r2SCAN meta-GGA gives Ba3Zn2Ge4 (C2/m) a ΔEf of -0.62 eV/atom.